First-principles data

| formula | symmetry | case | method | result |
|---|---|---|---|---|
| ZnBeSi$_2$N$_4$ | I$\bar{4}$, no. 82 | electrons as charge carriers | HSE06 + SOC | Seebeck coefficient (1e+18 cm⁻³ doping, 900 K) -531 μV/K; Seebeck coefficient (1e+19 cm⁻³ doping, 900 K) -334 μV/K; Seebeck coefficient (1e+20 cm⁻³ doping, 900 K) -156 μV/K |
| Sr2SeS | R-3m | holes | HSE06 + SOC | Seebeck coefficient (1e+18 cm⁻³ doping, 900 K) 671 μV/K; Seebeck coefficient (1e+19 cm⁻³ doping, 900 K) 474 μV/K; Seebeck coefficient (1e+20 cm⁻³ doping, 900 K) 283 μV/K; Seebeck coefficient (1e+21 cm⁻³ doping, 900 K) 130 μV/K |